Simulation summary

Mg3ZnO4 in Cmmm, Li on Zn's site by r²SCAN with HSE06 band edges (remark: further charges may be stable) -> transition level ε(0/-) measured from the VBM 1.06 eV, transition level ε(0/-) measured down from the CBM 4.22 eV
HgAg2SiS4 in Pmn21, F_S, site 2a at 0 0.39 0.87 by DFT-HSE06 -> transition level ε(+/-) measured from the VBM 1.25 eV, transition level ε(+/-) measured down from the CBM 0.41 eV
BaHI3O9 in P21/c, interstitial Ba by r²SCAN with HSE06 band edges (remark: further charges may be stable) -> transition level ε(2+/0) measured from the VBM 2.66 eV, transition level ε(2+/0) measured down from the CBM 2.08 eV
SrN2O6 in Pa-3, H_i by r²SCAN with HSE06 band edges (remark: further charges may be stable) -> transition level ε(+/-) measured from the VBM 3.30 eV, transition level ε(+/-) measured down from the CBM 2.58 eV
monoclinic ZrO2 in P21/c, Si_O, site 4e at 0.43 0.17 0.66 by r²SCAN with HSE06 band edges (remark: further charges may be stable) -> transition level ε(4+/2+) measured from the VBM 3.34 eV, transition level ε(4+/2+) measured down from the CBM 1.87 eV, transition level ε(2+/0) measured from the VBM 4.18 eV, transition level ε(2+/0) measured down from the CBM 1.03 eV, transition level ε(0/2-) measured from the VBM 4.60 eV, transition level ε(0/2-) measured down from the CBM 0.60 eV
pyrochlore Y2Ge2O7, Ge_i by r²SCAN with HSE06 band edges (remark: further charges may be stable) -> transition level ε(4+/2+) measured from the VBM 2.80 eV, transition level ε(4+/2+) measured down from the CBM 2.39 eV, transition level ε(2+/0) measured from the VBM 4.33 eV, transition level ε(2+/0) measured down from the CBM 0.86 eV
ferroelectric TaLiO3 in R3c, As_i by DD-RSH-CAM -> transition level ε(5+/3+) measured from the VBM 3.59 eV, transition level ε(5+/3+) measured down from the CBM 3.09 eV, transition level ε(3+/-) measured from the VBM 5.11 eV, transition level ε(3+/-) measured down from the CBM 1.58 eV, transition level ε(-/3-) measured from the VBM 5.29 eV, transition level ε(-/3-) measured down from the CBM 1.39 eV
AlCa3P3 in Pnma, Si_Al by DFT-HSE06 (remark: further charges may be stable) -> transition level ε(+/0) measured from the VBM 1.53 eV, transition level ε(+/0) measured down from the CBM 0.03 eV